When C$_{10}$H$_{12}$S$_4$ (P-1) is calculated with r2SCAN+rVV10, the formation energy is 0.02 eV/atom.